DFT results

C12H36I4O6S6Zn (space group R-3, No. 148) was studied in r2SCAN+rVV10 shifted to the HSE06 gap, where its ordinary-ray index of refraction at a wavelength of 589 nm equals 1.77 and its c-axis refractive index at 589 nm equals 3.66. Sc2InSi (space group Amm2, No. 38) was studied in r2SCAN meta-GGA, where its ε2 at 3 eV excluding the intraband (Drude) term equals 11 and its ε2 at 5 eV excluding the intraband (Drude) term equals 11. Within r2SCAN+U, Ca2TaMoO6 (space group P21/c, No. 14) is found to have an E_hull of 0.0 meV per atom, a volumetric mass density of 6.14 g/cm³ and a ΔHf (incl. SOC) of -3.096 eV atom⁻¹. LiCaI3 (space group P21/m, No. 11) was studied in HSE06 hybrid DFT, where its computed bandgap equals 4.77 eV.